Calculated properties

Calculations on Cu2HgSnS2Se2 (space group Fmm2) with r²SCAN yield a volume of 23.0 Å³ per atom. Calculations on LaMgGa (space group P-62m) with r²SCAN yield an absorption of a small sphere in water (400 to 700 nm) of 15 μm²/μm³ and an absorption of a small sphere in water (700 to 1350 nm) of 3.3 μm²/μm³. With r2SCAN + SOC, we obtain for ZrTi₂In₄ (space group #139) a spin magnetisation of 0.12 T. With r2SCAN+rVV10, we obtain for SrAl₂Cl₈ (space group #142) a distance to the next valence band of 0.00 eV. Calculations on a Sn–B defect pair (Sn_Si–B_Si) in Si with r²SCAN yield a lowest energy found relative to the nearest pair (charge -1, 3.85 Å apart) of 0.11 eV, a lowest energy found relative to the nearest pair (charge -1, 4.52 Å apart) of 0.17 eV and a lowest energy found relative to the nearest pair (charge -1, 5.45 Å apart) of 0.16 eV. With r²SCAN, we obtain for Ti2Ni-type Hf₂Pt a theoretical band gap of 0.07 eV. Calculations on mobile electrons in half-Heusler TbNiSb with HSE06 yield a Seebeck coefficient at 600 K (doping 1e+18 per cm³) of -134 μV/K, a Seebeck coefficient at 600 K (doping 1e+19 per cm³) of -438 μV/K, a Seebeck coefficient at 600 K (doping 1e+20 per cm³) of -264 μV/K and a Seebeck coefficient at 600 K (doping 1e+21 per cm³) of -91 μV/K. With r2SCAN+rVV10, we obtain for amorphous P11Se89 (remark: a learned potential made the glass) a harmonic heat capacity (500 K) of 0.331 J/(g K) and a harmonic heat capacity (600 K) of 0.333 J/(g K).